First-principles data

r²SCAN+rVV10 predicts that cubic manganese bismuth selenide (Bi₂MnSe₄) (Fd-3m) has a shear modulus of 15.7 GPa, a Young's modulus of 43.0 GPa, a Poisson ratio of 0.37, a density of 6.52 g/cm³, a hydrostatic bulk modulus of 55.6 GPa and a universal anisotropy index of 0.31.
r²SCAN+rVV10 predicts that triclinic C₂₄H₁₈Cl₄Mn₂N₁₂ (P-1) has a shear modulus of 4.7 GPa, a Young's modulus of 12.9 GPa, a Poisson ratio of 0.36, a density of 1.76 g/cm³, a hydrostatic bulk modulus of 14.2 GPa and a universal anisotropy index of 2.6.
r²SCAN gives cubic GaRuCoFe (F-43m) a shear modulus of 87.8 GPa, a Young's modulus of 231 GPa, a Poisson ratio of 0.32, a density of 9.50 g/cm³, a hydrostatic bulk modulus of 212 GPa and a universal anisotropy index of 1.5.
r²SCAN predicts that Ti2Co2Rh2ZnAl (P-4m2) has a shear modulus of 80.4 GPa, a Young's modulus of 211 GPa, a Poisson ratio of 0.31, a density of 8.06 g/cm³, a hydrostatic bulk modulus of 186 GPa and a universal anisotropy index of 0.93.
r²SCAN predicts that monoclinic Zn₇Pd₃ (C2/m) has a shear modulus of 37.3 GPa, a Young's modulus of 102 GPa, a Poisson ratio of 0.37, a density of 9.25 g/cm³, a hydrostatic bulk modulus of 133 GPa and a universal anisotropy index of 3.5.
r²SCAN gives VSnSb (Fmmm) a shear modulus of 61.3 GPa, a Young's modulus of 146 GPa, a Poisson ratio of 0.19, a density of 7.77 g/cm³, a hydrostatic bulk modulus of 78.2 GPa and a universal anisotropy index of 0.19.
r²SCAN+U gives rhombohedral WCrF₆ (R-3) a shear modulus of 25.4 GPa, a Young's modulus of 60.5 GPa, a Poisson ratio of 0.19, a density of 5.62 g/cm³, a hydrostatic bulk modulus of 29.4 GPa and a universal anisotropy index of 7.6.
r²SCAN gives K2CuBi (Cmcm) a shear modulus of 8 GPa and a Young's modulus of 21 GPa.
r²SCAN predicts that NaMgN (P4/nmm) has a shear modulus of 31 GPa and a Young's modulus of 82 GPa.
r²SCAN predicts that Ni3Cd2In (P6/mmm) has a shear modulus of 45 GPa and a Young's modulus of 118 GPa.
r²SCAN predicts that Cu2ZnSiTe4 (Pc) has a shear modulus of 28 GPa and a Young's modulus of 72 GPa.
r²SCAN gives hexagonal PdY₂As₂ (P6₃/mmc) a shear modulus of 42 GPa and a Young's modulus of 110 GPa.
r²SCAN predicts that monoclinic Al₃GaCa₃ (C2/m) has a shear modulus of 26.9 GPa, a Young's modulus of 67.3 GPa, a Poisson ratio of 0.25, a density of 2.53 g/cm³, a hydrostatic bulk modulus of 44.3 GPa and a universal anisotropy index of 0.68.
r²SCAN gives Sc4Cu2In5 (P2/m) a shear modulus of 44 GPa and a Young's modulus of 112 GPa.
r²SCAN+rVV10 predicts that V2OF2 (P-3m1) has a shear modulus of 47 GPa and a Young's modulus of 119 GPa.
r²SCAN+rVV10 predicts that monoclinic Sr₈B₇O₂N₁₁S₄ (C2) has a shear modulus of 33 GPa and a Young's modulus of 83 GPa.
r²SCAN gives ScSe2 (C2/m) a shear modulus of 28 GPa and a Young's modulus of 69 GPa.
r²SCAN predicts that rhombohedral Al₃PtLi₂O₆ (R-3m) has a shear modulus of 115 GPa and a Young's modulus of 283 GPa.
r²SCAN+rVV10 gives monoclinic HfZn₄S₆ (P2/m) a shear modulus of 21 GPa and a Young's modulus of 53 GPa.
r²SCAN+U+rVV10 gives MoOF (P3m1) a shear modulus of 45.4 GPa, a Young's modulus of 113 GPa, a Poisson ratio of 0.24, a density of 5.71 g/cm³, a hydrostatic bulk modulus of 41.2 GPa and a universal anisotropy index of 7.3.
r²SCAN predicts that tetragonal Co₂FeMnY₂Si₄ (P-4m2) has a shear modulus of 95 GPa and a Young's modulus of 231 GPa.
r²SCAN predicts that hexagonal GaCdPr (P-62m) has a shear modulus of 43.0 GPa, a Young's modulus of 106 GPa, a Poisson ratio of 0.23, a density of 7.42 g/cm³, a hydrostatic bulk modulus of 66.4 GPa and a universal anisotropy index of 0.26.
r²SCAN predicts that ScPdGe (P-62m) has a shear modulus of 59.9 GPa, a Young's modulus of 156 GPa, a Poisson ratio of 0.30, a density of 7.25 g/cm³, a hydrostatic bulk modulus of 132 GPa and a universal anisotropy index of 0.21.
r²SCAN+rVV10 predicts that triclinic Ag₂BaSiTeS₃ (P1) has a shear modulus of 16.0 GPa, a Young's modulus of 42.1 GPa, a Poisson ratio of 0.31, a density of 5.07 g/cm³, a hydrostatic bulk modulus of 34.9 GPa and a universal anisotropy index of 1.1.